Calculated properties

When Ag16CuHg8Sn7Se8S24 [Cm] is calculated with r2SCAN+rVV10, the unit cell volume is 3156 Å³, the number of atoms in the cell is 128 and the volume per atom is 24.66 Å³.

We ran PBEsol on calcite LuBO3 [R-3c] and found that its unit cell volume (hexagonal axes, 30 atoms) is 337.2 Å³.

When Mg2Y4MnCrB2 [No. 139] is calculated with r²SCAN, the unit cell volume is 443.8 Å³ and the number of atoms in the cell is 20.

We ran SevenNet-l3i5 (machine-learned potential) on ZnSiN2 (zinc silicon nitride) [No. 156] and found that its unit cell volume (Z = 1) is 43.14 Å³.